Computed values

Q: What does r²SCAN give for PtSn2 (P21/c)?
A: The DOS at EF is 0.43 per eV per atom.

Task: estimate the r²SCAN result for BaV₁₀S₁₆ (P1̄, triclinic).
Answer: DOS at EF 0.18 per eV per atom

Task: estimate the r²SCAN result for Zr₆MoAg (I4/mmm, tetragonal).
Answer: DOS at EF 1.00 per eV per atom

Q: What does r²SCAN give for Fe₃Ni₁₂Si (P4/mmm, tetragonal)?
A: The DOS at EF is 0.61 per eV per atom.

Q: What does r²SCAN give for GaZrS (P4/nmm, tetragonal)?
A: The DOS at EF is 0.40 per eV per atom.

Q: What does r²SCAN give for TiCuP₂ (P4/nmm, tetragonal)?
A: The DOS at EF is 0.35 per eV per atom.

Q: What does r2SCAN+rVV10 give for ScTeSe₄ (C2/m, monoclinic)?
A: The DOS at EF is 0.45 per eV per atom.

Q: What does r²SCAN give for Ti4CBi2 (I4/mmm)?
A: The DOS at EF is 0.48 per eV per atom.

Q: What does r²SCAN give for NbMn₂Pd₉ (P4/mmm, tetragonal)?
A: The DOS at EF is 0.55 per eV per atom.

Q: What does r²SCAN give for YScPt₂Ga₂ (P3̄m1, trigonal)?
A: The DOS at EF is 0.45 per eV per atom.

Q: What does r²SCAN give for PdIn2 (Fddd)?
A: The DOS at EF is 0.31 per eV per atom.